First-principles data

formula & symmetry & method & result \\
\hline
Ag3CrO6 & Cmc21 & r2SCAN & states at the Fermi level per eV per atom of its element (Ag 4d) 0.33; states at the Fermi level per eV per atom of its element (Cr 3d) 0.15; states at the Fermi level per eV per atom of its element (O 2p) 0.18 \\
Hf$_5$Ru$_4$Ag & #123 & r2SCAN & states at the Fermi level per eV per atom of its element (Hf 5d) 0.39; states at the Fermi level per eV per atom of its element (Ru 4d) 0.14; states at the Fermi level per eV per atom of its element (Ag 4d) 0.083 \\